formula  space group  system  method  result
monoclinic Ni6Ge3Sb  C2  (100) surface plane  RPBE  energy of hydrogen adsorption with the revised Perdew–Burke–Ernzerhof (RPBE) functional -0.39 eV; energy of sulfur adsorption with the revised Perdew–Burke–Ernzerhof (RPBE) functional -0.96 eV; ΔE_H* − ΔE_S* (RPBE) 0.58 eV
monoclinic Pr2Te4O11  C2/c  -  DFT-r2SCAN  incompressibility 53 GPa